DFT results

Nb2W4Mo3 (P-3m1, No. 164); DFT-HSE06; density of states within about 0.2 eV of the Fermi level 0.342 states/eV per atom
ZrNi4Cu (F-43m, No. 216); r²SCAN+rVV10; density of states within about 0.2 eV of the Fermi level 0.559 states/eV per atom